Computed values

Q: What does DFT-r2SCAN give for YLu3Sb2S2 (Cm, no. 8) (remark: without LO-TO splitting)?
A: The highest optical phonon frequency at Γ is 260 cm^-1.

Q: What does DFT-HSE06 give for an Al-for-Be substitution (AlBe) in Cu2BeSiS4 (I-42m, no. 121)?
A: The charge-state transition level (+1/−1) referenced to the VBM is 2.20 eV and the charge-state transition level (+1/−1) under the CBM is 0.51 eV.

Task: estimate the DFT (LDA) result for L12 TiPd3 (Pm-3m, no. 221) (-2.4% isotropic strain within the (111) plane) (remark: doubtful: the average over energy may be far from the value at the Fermi level itself, and can even change the other way).
Answer: near-Fermi-level density of states (DOS, window half-width ≈ 0.2 eV) 0.495 states/eV per atom and average band velocity magnitude at E_F 2.302 10⁵ m/s

Q: What does HSE06 with spin–orbit coupling give for the interface of InGaAs (12.5% In) with InGaAs (18.75% In) grown on GaAs(001)?
A: The conduction band offset (In0.1875Ga0.8125As relative to In0.125Ga0.875As) is -0.0411 eV, the valence band offset (In0.125Ga0.875As relative to In0.1875Ga0.8125As) is -0.0137 eV, the calculated bandgap of In0.125Ga0.875As is 1.09 eV and the calculated bandgap of In0.1875Ga0.8125As is 1.03 eV.

Task: estimate the MACE-MPA-0 (machine-learned potential) result for a neutral vacancy on the Ti sublattice (VTi) in TiTaNi2Si2 (Amm2, no. 38) (24-atom simulation cell, with respect to the elemental phases) (remark: doubtful: it relaxed to a cell whose proportions differ from the given one's by over 8%).
Answer: ΔE_f 2.01 eV

Q: What does DFT-r2SCAN give for amorphous Fe67B22C6Ta5 (remark: a learned potential made the glass)?
A: The gravimetric density is 8.002 g/cm3 and the energy of formation is 0.024 eV per atom.

Task: estimate the r2SCAN+U shifted to the HSE06 gap result for double perovskite Ca2NiWO6.
Answer: principal refractive index at 589 nm (axis inclined 5° to c) 2.19, RI at 589 nm (almost normal to the bc plane) 2.20 and b-axis refractive index at 589 nm 2.21

Q: What does DFT-r2SCAN give for Mn3Zn (P4/mmm, no. 123)?
A: The volume magnetization μ_0M is 0.76 T and the degree of spin polarisation at the Fermi energy is -2 %.